DFT results

Within hybrid DFT (HSE06), Ir2NiSi6 (space group P-3m1) is found to have a unit cell volume of 130.0 Å³ and a number of formula units Z of 1.

Within EAM (force field), Al1 Pt2 (space group #36) (remark: doubtful: it relaxed to a cell whose proportions differ from the given one's by over 8%) is found to have a unit cell volume of 185.6 Å³ and a number of atoms in the cell of 12.

Ca2 O6 Ta1 Zr1 (space group #146) was studied in DFT (r2SCAN), where its unit cell volume (hexagonal axes) equals 385.0 Å³, its number of atoms in the cell equals 30 and its volume per atom equals 12.83 Å³.

Pb1 Se2 Sn1 (space group #129) was studied in DFT (r2SCAN), where its unit cell volume equals 225.9 Å³ and its number of formula units Z equals 2.

C1 Ti1 V1 (space group #160) was studied in DFT (PBEsol), where its unit cell volume (hexagonal axes, Z = 3) equals 105.3 Å³.

Within r²SCAN+rVV10, Bi2 La3 Sb3 Ta1 (space group #193) is found to have a unit cell volume (Z = 2) of 512.1 Å³.

Within PET-MAD-S 1.6+D3(BJ) (machine-learned potential), Ga2 In2 P1 Sb3 (space group #8) is found to have a unit cell volume of 463.3 Å³ and a number of atoms in the cell of 16.

Within DFT (r2SCAN), Zr3Co3Ge2As (space group P-62m) is found to have a unit cell volume of 140.2 Å³ and a number of atoms in the cell of 9.

Within MS2, Cd1 Hg1 Te3 Zn1 (space group #156) is found to have a unit cell volume (Z = 1) of 192.4 Å³.

In2AlGaSb2As2 (space group Fmm2) was studied in DFT (PBEsol), where its unit cell volume (32 atoms) equals 908.6 Å³.

Within r²SCAN+rVV10, Ge1 Na1 Te2 (space group #13) is found to have a unit cell volume of 511.7 Å³ and a number of atoms in the cell of 16.

Within DFT (r2SCAN), Ag1 F6 Hf1 Rb1 (space group #149) is found to have a unit cell volume (Z = 1) of 179.7 Å³ and a volume per atom of 19.97 Å³.

RaRh2 (space group P4332) was studied in DFT (r2SCAN), where its unit cell volume equals 312.0 Å³ and its number of formula units Z equals 4.

Cu1 P1 S1 Si1 (space group #29) was studied in DFT (r2SCAN), where its unit cell volume (Z = 4) equals 283.4 Å³.

Within DFT (r2SCAN), La1 Mg11 Zn1 (space group #12) is found to have a unit cell volume of 601.9 Å³ and a number of formula units Z of 2.

Rh5 Ru1 (space group #65) was studied in r²SCAN+rVV10, where its unit cell volume (12 atoms) equals 162.6 Å³ and its volume per atom equals 13.55 Å³.